Computed values

crystal, symmetry, system, method, remark, result, experimental value
LiUBrF4, C2/m, -, r2SCAN+U, -, energy of formation -3.34 eV per atom, -
Cs2In3Cl5, C2/m, -, r2SCAN+rVV10, -, electron density of states mass 2.1 m_e; effective density of conduction states at 300 K 7.6e+19 per cm³; distance to the next conduction band 1.36 eV; hole mass 2.0 m_e; hole density of states mass 3.8 m_e; effective density of valence states at 300 K 1.9e+20 per cm³, -
ScMgCo, I4mm, -, r2SCAN meta-GGA, -, energy of formation -0.08 eV per atom, -
Sr2Pt4Zn3Sb, P-4m2, -, r2SCAN meta-GGA, -, width of hyperbolic range 0.00 eV; mean interband ε2 from 800 to 2500 nm 38, -
LuScNAs, P2/m, 1 + 1 superlattice, PET-OMat-S (machine-learned potential), -, energy of formation -1.44 eV per atom, -
Magnéli phase tetratitanium heptaoxide, -, -, DFT (PBEsol), -, energy of formation -3.07 eV per atom, "formation enthalpy -3404.5 kJ/mol (single crystal, 298.15 K, 3rd law equilibria)"
Ba2Cd2O2TeSe, P3m1, -, r2SCAN+rVV10, -, vibrational free energy (50 K) 29 meV/atom; vibrational free energy (100 K) 23 meV/atom; vibrational free energy (200 K) -1 meV/atom; vibrational free energy (298 K) -36 meV/atom; vibrational free energy (600 K) -186 meV/atom; vibrational free energy (1000 K) -443 meV/atom, -
alpha-aluminium oxide, R-3c, C_{O}–Cu_{i} center, HSE06 hybrid DFT, the host may rearrange around C_O–Cu_i(+3); a level of C_O–Cu_i may be missing, net spin moment (charge +3) 0 μB, -
Na2CdThS4, P2/m, -, r2SCAN meta-GGA, -, electron mass (along [101]) 0.70 m_e; electron mass (along b) 0.77 m_e; electron mass (at 3° from [10−1]) 7.5 m_e, -
MgCdSe2, I-42d, -, r2SCAN+rVV10 and r2SCAN, -, largest shear thickness coupling k2 3.3 %; largest clamped film e31f 0.26 C/m²; largest harvesting figure 0.92 GPa, -
Cu3In, Pm-3m, on the lattice of Ag3In, PET-OMAD-S (machine-learned potential), -, lowest optical phonon at the zone centre (negative if imaginary) -39.11 cm⁻¹, -
YUPo4, Imm2, -, r2SCAN+rVV10, -, energy of formation -0.93 eV per atom, -
Pd4S (110)/RbF (100) interface, -, -, r2SCAN+rVV10 with HSE06 band edges, this method failed a lab check: a barrier's change between two metals on one substrate, electron barrier 3.06 eV; hole barrier 4.68 eV, -
SrCaIn4O8, R3m, -, r2SCAN meta-GGA, -, energy of formation -2.15 eV per atom, -
K2PdS2, Cmc21, "(010) surface, 17.2 Å film", r2SCAN+SOC, doubtful: it includes the strain energy of another functional's geometry, surface energy 0.58 J/m², -
CaY4S7, Cm, -, r2SCAN meta-GGA, -, powder d 3.12 pm/V; largest d with pump and harmonic polarised alike 6.40 pm/V; Miller ratio 0.025 pm/V, -
AgTeF5, Pnma, -, r2SCAN+rVV10, -, mean electron mass 1.20 electron masses, -
UAu2Sn, I4/mmm, -, r2SCAN meta-GGA, -, net moment 0.00 μB per atom, -
Sr2AgWO6, C2/m, -, r2SCAN meta-GGA, -, energy above hull 74 meV/atom; cohesive energy 5.50 eV/atom; density 6.78 g/cm³; formation energy with spin-orbit coupling -2.344 eV/atom, -
MnWSiS6, Pc, -, r2SCAN+rVV10, -, computed band gap 0.35 eV, -
Tl4CaPu3O12, Im-3m, -, r2SCAN meta-GGA, -, site moments (Pu) 1.98 μB, -
Co5Ir, P4/mmm, -, PBEsol+DMFT, -, largest lasting moment of a d shell in the paramagnet 0.978 μB; largest instantaneous moment of a d shell 1.682 μB; mass enhancement of the quasiparticles 2.457, -
PbPuCl6, R-3, -, r2SCAN+rVV10, -, "sizes of spin moments (with spin-orbit coupling, Pu) 3.67 μB; net spin moment (with spin-orbit coupling) 3.84 μB per formula unit", -
K2SrCr2O8, R-3m, conduction electrons, r2SCAN with spin–orbit coupling, -, Seebeck coefficient at 300 K (doping 1e+18 per cm³) -739 μV/K; Seebeck coefficient at 300 K (doping 1e+19 per cm³) -541 μV/K; Seebeck coefficient at 300 K (doping 1e+20 per cm³) -344 μV/K; Seebeck coefficient at 300 K (doping 1e+21 per cm³) -155 μV/K, -
L12 LaPd3, Pm-3m, "(100) surface, terminated by half a plane of Pd, with LaPd beneath", r2SCAN meta-GGA, -, outer atoms move out from slab middle (Pd) -0.32 Å, -
C22H42, P-1, -, r2SCAN+rVV10, -, nearest neighbours (C–H) 1.08 Å; nearest neighbours (C–C) 1.34 Å, -
LuBi3O6, P21/c, -, r2SCAN meta-GGA, -, volume 15.3 Å³ per atom, -
zinc-blende Si0.5Sn0.5, -, -0.75% biaxial strain in the (111) plane, GW (G0W0 from r2SCAN), -, computed smallest direct gap 1.453 eV, -
MgRh5, R32, at 3 GPa, SCAN+rVV10, -, volume 13.6 Å³ per atom, -
Zn3Al12Ge, P4/mmm, -, r2SCAN meta-GGA, -, nearest neighbours (Zn–Al) 2.78 Å; nearest neighbours (Al–Al) 2.80 Å; nearest neighbours (Al–Ge) 2.83 Å, -
Ba2NiH6, Cmce, -, r2SCAN meta-GGA, -, electron mass (along c) 0.48 m_e; electron mass (along b) 0.67 m_e; electron mass (along a) 1.1 m_e, -
Ba2FePbS6, P4/mmm, -, DFT (PBEsol), -, energy of formation -0.83 eV per atom, -